DFT results

Task: estimate the r²SCAN result for BaScO2F [P4/mmm].
Answer: unit-cell volume 72.10 Å³ and number of atoms in the cell 5